Calculated properties

HSE06 run on InGaAlP₃ (No. 107) finished: theoretical energy gap = 0.00 eV
G0W0 from HSE06 run on beta-Ga₂O₃, r2SCAN-optimized structure finished: theoretical energy gap = 5.41 eV [experimental value: band gap 4.9 eV (direct)]
HSE06 run on Pd₂PtHg₅Te (No. 115) finished: theoretical energy gap = 0.00 eV
HSE06 run on Sr₃La₃Al₃Ti₂ReO₁₈ (No. 2) finished: theoretical energy gap = 1.75 eV
r2SCAN0 run on Al₂Se₃S₂ (No. 8), +1% strain applied along the [010] axis finished: theoretical energy gap = 3.58 eV
LAK run on CaFeBi₂O₆ (No. 146) finished: theoretical energy gap = 0.00 eV
r2SCAN run on Cr₂MnFeAl₂ (No. 99) finished: theoretical energy gap = 0.00 eV
HSE06 run on CsHgRhF6 (P312) finished: theoretical energy gap = 3.57 eV
HSE06 run on BaNiN₃ (No. 12) finished: theoretical energy gap = 1.67 eV
HSE06 run on HgSnAs₂ (No. 122) finished: theoretical energy gap = 0.00 eV
r2SCAN+U run on Mn₃PaO₈ (No. 12) finished: theoretical energy gap = 0.00 eV
PBEsol run on Au2C2N2SeS (Pm) finished: theoretical energy gap = 1.71 eV
PBEsol+D3 run on Al₃GaP₄S₁₂Se₄ (No. 1), ε_biax = +1% in the (001) plane finished: theoretical energy gap = 2.00 eV
HSE06 run on CuScSn₂Se₅ (No. 36) finished: theoretical energy gap = 0.00 eV
HSE06+D3(BJ) run on C₁₀H₄N₂S₂ (No. 14), under biaxial strain of +3% in the (010) plane, other dimensions fixed finished: theoretical energy gap = 2.81 eV
r2SCAN run on Mg₈Tl (No. 139) finished: theoretical energy gap = 0.00 eV